Calculated properties

1. La2Ni2SnSiN2 (space group P21/m), 2 + 2 superlattice: PBEsol+DMFT electronic heat capacity coefficient γ 8.976 mJ/(mol K²)
2. (100) tetragonal TmFe4Si2 surface (space group P42/mnm, No. 136), film thickness 6.9 Å: PBEsol+DMFT electronic heat capacity coefficient γ 127.19 mJ/(mol K²)